At the r2SCAN level, SrCaF2Br2 (P-1, No. 2) shows a frequency of the lowest Γ-point optical mode (negative values denote imaginary frequencies) of 54.73 cm-1, an ε∞ (isotropic average) of 2.597 and a static refractive index n(0) averaged over directions of 1.612.
At the r2SCAN level, Cu2GeS3 (Imm2, No. 44) shows a frequency of the lowest Γ-point optical mode (negative values denote imaginary frequencies) of 68.52 cm-1.
At the AM05 level, In2AsN (P4/mmm, No. 123) (at 8 gigapascals) shows a frequency of the lowest Γ-point optical mode (negative values denote imaginary frequencies) of -119.8 cm-1.
At the Stillinger-Weber (force field) level, Hg2Zn4S5Se (R3m, No. 160) (+2% biaxial strain in (0001), no Poisson relaxation) shows a frequency of the lowest Γ-point optical mode (negative values denote imaginary frequencies) of 29.55 cm-1.
According to PBEsol, tetragonal scheelite BiVO4 (biaxially strained by +1.5% in the (110) plane) has a frequency of the lowest Γ-point optical mode (negative values denote imaginary frequencies) of 50.96 cm-1, an ε∞ (isotropic average) of 7.096 and a static refractive index n(0) averaged over directions of 2.664. In the lab, unstrained BiVO4 (phase not stated) shows a refractive index of 2.45 (at 670 nm, mean index).
At the PBEsol level, MgCdPt2In2 (P-4m2, No. 115) (+2% biaxial strain in (001), no Poisson relaxation) shows a frequency of the lowest Γ-point optical mode (negative values denote imaginary frequencies) of 70.33 cm-1.
According to SevenNet-l3i5 (machine-learned potential), TiOsAl2 (F-43m, No. 216) has a frequency of the lowest Γ-point optical mode (negative values denote imaginary frequencies) of 58.65 cm-1.
According to MEAM (force field), MoPt2 (Immm, No. 71) (biaxially strained by +0.8% in the (100) plane) has a frequency of the lowest Γ-point optical mode (negative values denote imaginary frequencies) of 77.16 cm-1.